DFT results

Pt3HgCd2 intermetallic in #65 by HSE06 -> Heyd–Scuseria–Ernzerhof (HSE06) bulk modulus B 156 GPa, G_HSE06 52 GPa, HSE06 Young's modulus 140 GPa
Al2CS in #115 by r2SCAN + SOC (remark: The undoped crystal's own electrons and holes change the coefficient by 10 μV/K or more up to 10¹⁸ per cm³ at 900 K, and the second set's often at heavier doping and lower temperature too. Those values hang on the gap, and on giving electrons and holes the same relaxation time. r2SCAN usually makes a gap too narrow. HSE06 gives these bands a gap of 1.18 eV) -> number density of carriers of each sign without doping at 600 K 1.2e+16 cm^-3, number density of carriers of each sign without doping at 900 K 3.7e+17 cm^-3
Sc5AuAl4 intermetallic in #123 by PBEsol -> C44 80.29 GPa, Voigt-Reuss-Hill Poisson ratio ν_VRH 0.300, polycrystalline longitudinal sound velocity 5.473 km s⁻¹, S-wave velocity of the polycrystalline material 2.925 km s⁻¹, ΘD (elastic) 365.7 K
layered perovskite KLaTiO4 by r²SCAN -> bulk modulus B 103 GPa
SrMg14FeO16 (strontium magnesium iron oxide) in #47 by r2SCAN+U -> nearest-neighbour Fe–O distance 1.96 Å, nearest-neighbour Mg–O distance 1.96 Å, nearest-neighbour Sr–O distance 2.18 Å
Sn3S4Se2, nanosheet by PBEsol -> ionization energy 6.15 eV
SrBe4TcO7 (strontium beryllium technetium oxide) in #186 by r2SCANh -> highest magnetic moment on any atom 1.77 μB, magnetic polarization J 0.00 T, magnetic energy difference ΔE = E_other − EFM (lowest-energy other order) -17 meV per magnetic atom
Ba2ScAuO6 in Fm-3m by TPSS -> calculated minimum direct energy gap 1.499 eV